Formula & Symmetry & Case & Theory & Remark & Result & measured \\
\hline
strontium lanthanum iodide (SrLaI4) & C2/c & holes & r²SCAN + spin-orbit coupling & The undoped crystal's own electrons and holes change the coefficient by 10 μV/K or more up to 10²⁰ per cm³ at 300 K, up to 10²⁰ at 600 K and up to 10²⁰ at 900 K, and the second set's often at heavier doping and lower temperature too. Those values hang on the overlap, and on giving electrons and holes the same relaxation time. r2SCAN can close a real gap & Seebeck coefficient at 600 K (doping 1e+18 per cm³) 13 μV/K; Seebeck coefficient at 600 K (doping 1e+19 per cm³) 14 μV/K; Seebeck coefficient at 600 K (doping 1e+20 per cm³) 21 μV/K; Seebeck coefficient at 600 K (doping 1e+21 per cm³) 1 μV/K & - \\
o-B3Ni4 & - & - & r²SCAN & - & highest phonon frequency 791 cm-1; mean phonon frequency 353 cm-1; Debye temperature of the mean phonon frequency 678 K; widest phonon gap 43 cm-1; zero point energy 65.7 meV/atom; isochoric specific heat at 298 K 0.504 J/(g K) & - \\
calcium yttrium antimonide (CaYSb) & P4/nmm & - & PET-OMat-S (machine-learned potential) & without LO-TO splitting & highest zone-center phonon 179 cm⁻¹ & - \\
Ti6Ga5Al & C2/m & - & r²SCAN & - & mean Bader basin volume (Ti) 12.1 Å³; mean Bader basin volume (Ga) 19.5 Å³; mean Bader basin volume (Al) 16.1 Å³ & - \\
NiCuAl2 intermetallic & P4/mmm & - & HSE06 & - & bulk modulus 148 GPa & - \\
Ti2RhCu intermetallic & I4/mmm & - & r²SCAN & - & wavelength (dip in reflectance) 460 nm; reflectance (dip in reflectance) 41 % & - \\
barium zirconium arsenide (BaZrAs2) & R-3m & - & r²SCAN+rVV10 & - & permittivity at 633 nm (ε1) 3.5; permittivity at 633 nm (ε2) 12 & - \\
Li2CuHgF6 & P21/c & - & r²SCAN shifted to the HSE06 gap & - & onset of direct absorption at 1 per μm 4.13 eV; computed onset above band gap 0.05 eV; onset of direct absorption at 10 per μm 5.74 eV; direct absorption at 589 nm 0.00 per μm; efficiency of an ideal solar cell 0.5 μm thick by direct absorption 0.0 % & - \\
Gd2HgO4 & C2/m & (010) surface, atoms: as cut & HSE06, as a correction to r²SCAN+rVV10 & - & surface ionisation energy by HSE06 5.46 eV; surface electron affinity by HSE06 1.75 eV & - \\
HgIn2Te4 & I-42m & - & BEEF-vdW & - & isotropic shear modulus 11.8 GPa; isotropic Young's modulus 30.0 GPa; isotropic Poisson's ratio 0.268; elastic constant C11 32.7 GPa; elastic constant C12 20.9 GPa; elastic constant C13 14.8 GPa & C11 = 43.1 GPa (defect stannite, single crystal, 77 K or room temperature, ultrasonic pulse superposition), C12 = 25.4 GPa (defect stannite, single crystal, 77 K or room temperature, ultrasonic pulse superposition), C13 = 21.8 GPa (defect stannite, single crystal, ultrasonic pulse superposition) \\
Cu2S4SiZn & Pc & (010) face & r²SCAN & on (010), next to S and Zn & barrier to splitting gaseous H2 in r2SCAN 1.111 eV; energy of H2's fragments side by side in r2SCAN 0.75 eV; transition-state energy for splitting H2 in r2SCAN 1.11 eV & - \\
Cu3MgTe4 & P-43m & - & r²SCAN & - & mean Bader charge (Cu) 0.11 e; mean Bader charge (Mg) 1.62 e; mean Bader charge (Te) -0.49 e & - \\
Ge8SSe7 & P-1 & selenium vacancy defect, site 2i at 0.39 0.41 0.65 & r²SCAN+rVV10 with HSE06 band edges & further charges may be stable & transition level above valence band (+2/0) 0.40 eV; transition level below conduction band (+2/0) 1.01 eV & - \\
AsF6Tl & R-3 & holes & r²SCAN + spin-orbit coupling & - & Seebeck coefficient at 300 K (doping 1e+18 per cm³) 775 μV/K; Seebeck coefficient at 300 K (doping 1e+19 per cm³) 577 μV/K; Seebeck coefficient at 300 K (doping 1e+20 per cm³) 378 μV/K; Seebeck coefficient at 300 K (doping 1e+21 per cm³) 182 μV/K & - \\
bridgmanite (MgO3Si) & Pnma & holes & r²SCAN + spin-orbit coupling & - & Seebeck coefficient at 900 K (doping 1e+18 per cm³) 877 μV/K; Seebeck coefficient at 900 K (doping 1e+19 per cm³) 679 μV/K; Seebeck coefficient at 900 K (doping 1e+20 per cm³) 481 μV/K; Seebeck coefficient at 900 K (doping 1e+21 per cm³) 287 μV/K & - \\
CsCl-type HgLi & Pm-3m & - & r²SCAN & - & states at the Fermi level 0.29 per eV per atom & - \\